Computed values

W₄Si₃C [Fmm2, #42] by OFR2 → volume of the unit cell 440.3 Å³, number of atoms in the cell 32